| Compound | Space group | Case | Method | Result |
|---|---|---|---|---|
| CrSbS4 | C2/m | - | r2SCAN+rVV10 | unsigned quadrupole coupling constant (QCC) of Sb 88.5 MHz; max. NQR freq. (Sb) 26.3 MHz |
| Na2MnBr6 | P21/c, #14 | - | r2SCAN+U+rVV10 | 300 K effective density of valence-band states NV 1.1e+20 per cm³; splitting between the top valence band and the next same-spin band 0.00 eV; energy distance to the opposite-spin VBM 0.09 eV |
| ScNiCuZn | F-43m, #216 | - | r2SCAN | shortest Ni–Zn bond length 2.62 Å; shortest Sc–Cu bond length 2.62 Å; shortest Sc–Ni bond length 2.62 Å |
| B2 NiMn | Pm-3m, #221 | (001) biaxial strain, ε∥ = +1%, ε⊥ = 0 | LDA | electronic density of states near the Fermi level (within about 0.2 eV) 0.912 states/eV per atom; ⟨vF⟩ 3.067 10⁵ m/s; spin polarisation near the Fermi level -47.77 %; maximum atom-resolved spin moment 3.312 μ_B; magnetocrystalline anisotropy per atom (positive favours an easy axis over an easy plane) 0.010 meV/atom; MAE per unit volume (positive for easy-axis anisotropy) 0.143 MJ/m³ |
| Ca4Cu3Ag | Pmm2, #25 | - | r2SCAN | mean Bader basin volume V_Bader of Ca 16.3 Å³; mean Bader basin volume V_Bader of Cu 31.4 Å³; mean Bader basin volume V_Bader of Ag 36.1 Å³ |
| DyNiIn2 | Cmcm, #63 | - | r2SCAN | optical reflectivity R at 450 nm 46 %; optical reflectivity R at 550 nm 52 %; optical reflectivity R at 633 nm 53 %; optical reflectivity R at 650 nm 54 % |
| ZnCo3O7 | R-3 | - | r2SCAN+U | band-gap shift per unit pressure -10.2 meV/GPa; theoretical volumetric deformation potential of the energy gap 1.07 eV; theoretical direct band gap deformation potential ∂Eg,dir/∂ln V 1.07 eV; logarithmic volume derivative of the magnetic moment 0.46; bulk modulus B 105 GPa |
| CdBeTe2 | I-42d, #122 | native Cd interstitial, at the chemical potential limit most favorable to the defect | r2SCAN+rVV10 with HSE06 band edges | defect formation energy at the valence band maximum (q = +2) 0.47 eV; defect formation energy at the valence band maximum (q = +1) 1.50 eV; defect formation energy at the valence band maximum (q = 0) 3.07 eV; defect formation energy at the valence band maximum (q = -1) 5.59 eV; defect formation energy at the valence band maximum (q = -2) 7.83 eV |
| La2SnTe5 | Pbam | - | r2SCAN+rVV10 | shear modulus G 20.9 GPa; Young modulus 55.7 GPa; lateral contraction ratio ν 0.33; mass density 6.82 g/cm^3; bulk modulus B 55.1 GPa; elastic anisotropy (universal index) 0.62 |
| Cs5BiMo4O16 | C2/c, #15 | - | r2SCAN | theoretical Eg^dir (with SOC) 3.59 eV |
| Ta2FeIr3 | Cmmm, #65 | in the unit cell of V2FeIr3 | PET-OMat-S (machine-learned potential) | bulk modulus B 461 GPa |
| RbKCuCl4 | P21/m, #11 | - | r2SCAN+U+rVV10 | magnetization M 0.00 Bohr magnetons per atom |
| H5NCl2 | Imm2, #44 | under +1.8% shear between [010] and [001] | DD-RSH-CAM | theoretical band-gap energy 9.14 eV |
| AgIrF5 | C2/c, #15 | - | r2SCAN | principal EFG component Vzz at the Ag site -3.23 ×10²¹ V/m² |
| NiRh2IrAl4 | R-3m, #166 | - | r2SCAN | electronic density of states N(EF) with SO coupling 0.31 per eV per atom; cohesive energy per atom with spin-orbit coupling (SOC) 5.44 eV/atom |
| AgZn2InTe4 | I-4, #82 | temperature: 300 | r2SCAN | highest principal lattice thermal conductivity (LTC) at 300 K from an r2SCAN phonon BTE calculation 3.79 W/(m K); isotropic average of the lattice thermal conductivity tensor at 300 K without isotopic disorder (phonon Boltzmann equation, r2SCAN meta-GGA) 3.80 W/(m K); four-phonon (4ph) share of scattering among the phonons responsible for heat transport at 300 K from the Peierls–Boltzmann equation in r2SCAN 22.5 %; phonon MFP at 50% of cumulative κL at 300 K from the Boltzmann transport equation with r2SCAN 144.6 nm; lattice thermal conductivity along the a axis at 300 K from the Boltzmann transport equation with r2SCAN 3.79 W/(m K); lattice thermal conductivity along the b axis at 300 K (BTE, r2SCAN) 3.79 W/(m K) |